DFT results

Task: estimate the r2SCANh result for orthorhombic AgInSSe (I2$_{1}$2$_{1}$2$_{1}$, orthorhombic).
Answer: total spin moment per formula unit 0.00 μB

Task: estimate the r2SCAN result for CrPd4Cu (P4/mmm).
Answer: total magnetization 0.00 μB per formula unit